Simulation summary

Task: estimate the DFT-r2SCAN result for a neutral Pd vacancy in D024 ZrPd3 (space group P63/mmc) (Pd-rich).
Answer: formation enthalpy 2.2 eV

Q: What does r2SCAN+D3(BJ)-ATM give for the neutral N vacancy (V_N) (site 1 of 4) in Hf₇N₈Zr (space group P-1) (supercell size: 32 atoms, reference: pure elements) (remark: doubtful: it includes the strain energy of another functional's geometry)?
A: The formation enthalpy is 3.4 eV.

Q: What does DFT (LDA) give for the neutral Se vacancy (V_Se) in CsLiO₄Se (space group F-43m) (supercell size: 56 atoms, reference: pure elements) (remark: doubtful: it includes the strain energy of another functional's geometry)?
A: The formation enthalpy is 11.7 eV.

Q: What does PET-OMAD-S (machine-learned potential) give for a neutral C interstitial in Mg6In2Ga (space group P-62m) (27-atom cell, from the pure elements)?
A: The formation enthalpy is 1.9 eV.

Task: estimate the DFT-PBEsol result for a neutral Ga antisite on the Sb site (Ga_Sb) (site 2 of 6) in GaIn₇Sb₈ (space group Pmm2) (supercell size: 32 atoms, reference: pure elements) (remark: doubtful).
Answer: formation enthalpy 1.1 eV

Task: estimate the DFT-r2SCAN result for a neutral Mn vacancy in SmMnSb2 (space group P4/nmm) (Mn-rich).
Answer: formation enthalpy 0.5 eV

Q: What does r2SCAN+rVV10 give for the neutral F vacancy (V_F) in F₄Sn (space group I4/mmm) (lattice site 4e, (x, y, z) = (0, 0, 0.25), at the F-rich chemical potential)?
A: The formation enthalpy is 4.1 eV.

Q: What does DFT-HSE06 give for a neutral interstitial C atom (Cᵢ) in Bi₃Pd₄ (space group I4/mmm) (Pd-rich limit, 35-atom supercell) (remark: doubtful: it includes the strain energy of another functional's geometry)?
A: The formation enthalpy is 4.5 eV.

Q: What does PET-OMAD-S (machine-learned potential) give for the neutral Ge vacancy (V_Ge) (site 3 of 12) in Ge₃Si (space group Pm) (Si-rich limit, 64-atom supercell)?
A: The formation enthalpy is 2.5 eV.

Task: estimate the DFT-r2SCAN result for the neutral vanadium vacancy (Vac_V) in CGeV₂ MAX phase (V-rich).
Answer: formation enthalpy 2.9 eV

Q: What does DFT-r2SCAN give for a neutral Ir vacancy in MoIr3 (space group P63/mmc) (Ir-rich)?
A: The formation enthalpy is 2.4 eV.

Q: What does DFT-r2SCAN give for the neutral O vacancy (V_O) in Ca₄O₉Ta₂ (space group P-3c1) (oxygen-rich environment, lattice site 6f at (x, y, z) = (0.26, 0, 0.25))?
A: The formation enthalpy is 6.3 eV.

Q: What does rVV10 give for the neutral Ge vacancy (V_Ge) (site 2 of 2) in Ge₂SnTe₃ (space group P3m1) (supercell size: 24 atoms, reference: pure elements) (remark: doubtful)?
A: The formation enthalpy is 0.8 eV.

Task: estimate the PET-OMat-S (machine-learned potential) result for a neutral B antisite on the Ga site (B_Ga) in BGaMo₂ (space group P6₃/mmc) (supercell size: 32 atoms, reference: pure elements).
Answer: formation enthalpy 1.8 eV

Task: estimate the DFT-r2SCAN result for the neutral Sc vacancy (V_Sc) in B₄FeSc (space group Pbam) (Sc-rich).
Answer: formation enthalpy 5.0 eV

Task: estimate the DFT-r2SCAN result for the neutral Hf vacancy (V_Hf) (3-fold site) in Hf₃N₂Sn (space group P6₃/mmc) (supercell size: 36 atoms, reference: pure elements).
Answer: formation enthalpy 2.0 eV

Task: estimate the DFT-HSE06 result for the neutral Sn vacancy (V_Sn) (site 2 of 4) in AuCu₃Sn₄ (space group P-3m1) (supercell size: 48 atoms, reference: pure elements) (remark: doubtful: it includes the strain energy of another functional's geometry).
Answer: formation enthalpy 1.4 eV

Q: What does r2SCAN+rVV10 give for the neutral S vacancy (V_S) in SSeW (space group P-3m1) (S-rich)?
A: The formation enthalpy is 3.5 eV.

Task: estimate the DFT-r2SCAN result for the neutral Mg vacancy (V_Mg) in MgO₂Zn (space group R-3m) (Mg-rich).
Answer: formation enthalpy 8.0 eV

Task: estimate the DFT-r2SCAN result for the neutral S vacancy (V_S) in AgPS₃ (space group C2/m) (under S-rich conditions, 4i site with fractional coordinates 0.32, 0, 0.95).
Answer: formation enthalpy 0.9 eV

Task: estimate the r2SCAN+rVV10 result for the neutral In vacancy (V_In) in In₂SeTe (space group P-6m2) (2g site at (0, 0, 0.08), under In-rich conditions).
Answer: formation enthalpy 2.0 eV

Task: estimate the DFT-r2SCAN result for the neutral Ni vacancy (V_Ni) in Ge₂Ni₃ (space group Pmma) (lattice site 2e, (x, y, z) = (0.25, 0, 0.33), at the Ni-rich chemical potential).
Answer: formation enthalpy 0.4 eV

Task: estimate the DFT-r2SCAN result for a neutral P vacancy in LaP5 (space group P21/m) (site 2e at 0.56 0.25 0.34, P-rich).
Answer: formation enthalpy 1.2 eV

Task: estimate the PET-OMat-S+D3(BJ) (machine-learned potential) result for the neutral P vacancy (V_P) in AlGa₃PSb₃ (space group Pmm2) (supercell size: 32 atoms, reference: pure elements).
Answer: formation enthalpy 2.9 eV

Task: estimate the DFT-r2SCAN result for the neutral Ni vacancy (V_Ni) (site 1 of 2) in CuMg₅Ni₂O₈ (space group P4/mmm) (supercell size: 32 atoms, reference: pure elements) (remark: doubtful).
Answer: formation enthalpy 1.5 eV

Q: What does SevenNet-l3i5 (machine-learned potential) give for a neutral Zn antisite on the Pt site (Zn_Pt) (site 3 of 3) in AuPt₅Zn₂ (space group Pbam) (supercell size: 32 atoms, reference: pure elements)?
A: The formation enthalpy is -0.6 eV.

Task: estimate the DFT-r2SCAN result for a neutral N vacancy (site 1 of 3) in Sc3In2Al3N8 (space group P2/m) (32-atom cell, from the pure elements).
Answer: formation enthalpy 4.8 eV

Task: estimate the r2SCAN+rVV10 result for the neutral Pb vacancy (V_Pb) in O₅Pb₂W (space group C2/m) (Pb-rich).
Answer: formation enthalpy 5.1 eV

Task: estimate the WC result for the neutral Tl vacancy (V_Tl) in SiTe₄Tl₂Zn (space group I-42m) (supercell size: 32 atoms, reference: pure elements) (remark: doubtful: it includes the strain energy of another functional's geometry).
Answer: formation enthalpy 1.2 eV

Task: estimate the DFT-r2SCAN result for a neutral native Ca interstitial (Caᵢ) in Ca₄Mg₃ (space group R-3) (Ca-rich limit, 28-atom supercell).
Answer: formation enthalpy 1.3 eV

Q: What does DFT-HSE06 give for the neutral O vacancy (V_O) in FrHO (space group Cmc2₁) (supercell size: 36 atoms, reference: pure elements) (remark: doubtful: it includes the strain energy of another functional's geometry)?
A: The formation enthalpy is 3.7 eV.

Q: What does r2SCAN+SOC give for the neutral Nb vacancy (V_Nb) in Al₄LaNb₂ (space group I4/mmm) (supercell size: 28 atoms, reference: pure elements)?
A: The formation enthalpy is 2.4 eV.